Computed values

LaP2Pd2 (space group I4/mmm) was studied in DFT (r2SCAN), where its theoretical density equals 7.79 g/cc, its decomposition energy ΔE_d (compound minus competing phases) equals 17 meV per atom, its E_coh per atom equals 4.87 eV per atom and its total DOS at the Fermi energy equals 0.29 per eV per atom.

B7Be (space group Cm) was studied in DFT (r2SCAN), where its theoretical density equals 2.40 g/cc, its decomposition energy ΔE_d (compound minus competing phases) equals -52 meV per atom and its E_coh per atom equals 5.98 eV per atom.